Simulation summary

yttrium rhodium platinum silicide Y2Rh3PtSi4 (P4mm) by DFT-r2SCAN → unit-cell volume (10 atoms) 165.7 Å³